Computed values

ZnGa2GeP4 (I-4), start: r²SCAN; G₀W₀@r²SCAN; lowest direct E_g^QP (G0W0 from r2SCAN) 1.98 eV; ΔE_g (direct minus fundamental, G0W0 from r²SCAN) 0.19 eV